diffusion Monte Carlo on cohesion (with LDA's fixed nodes, against r²SCAN) predicts that SrAl4O7 (strontium dialuminate) [C2/c] has a cohesive energy correction ΔE_coh from diffusion quantum Monte Carlo of -0.01 eV per atom. diffusion Monte Carlo on cohesion (with LDA's fixed nodes, against r²SCAN+rVV10) predicts that SbClOF8 [Pna21] has a cohesive energy correction ΔE_coh from diffusion quantum Monte Carlo of -0.16 eV per atom.